Computed values

At the r2SCAN+D3(BJ) level, Sb2 Se2 Te1 (R3m) shows a conventional cell volume (hexagonal axes) of 432.6 Å³ and a number of atoms in the cell of 15. At the r2SCAN+U level, Li7CuFe2O10 (P-1) shows a conventional cell volume of 169.2 Å³ and a number of atoms in the cell of 20.